Task: estimate the GGA-PBE result for V2B2As (P63/mmc).
Answer: magnetic moment 0.00 μB per formula unit

Q: What does HSE give for NiScRhO5 (P2_1/c) (remark: the magnetic order is undecided)?
A: The magnetic moment is 2.0 μB per formula unit.

Q: What does GGA-PBEsol give for W3MoC4 (P-6m2)?
A: The magnetic moment is 0.00 μB per formula unit.

Q: What does r²SCAN give for ScIn2GaBr6 (Fm-3m)?
A: The magnetic moment is 0.00 μB per formula unit.

Q: What does r²SCAN give for Ti4Cd3ZnB7 (P-3m1)?
A: The magnetic moment is 0.00 μB per formula unit.

Q: What does r²SCAN give for CaY4Sb4Te (I4/mmm)?
A: The magnetic moment is 0.00 μB per formula unit.

Task: estimate the r2SCAN+rVV10 result for Cu2(OH)3Cl (P2_1/m).
Answer: magnetic moment 0.00 μB per formula unit

Q: What does MS-B86bl give for MnFe (Cmmm) (remark: doubtful)?
A: The magnetic moment is 0.02 μB per formula unit.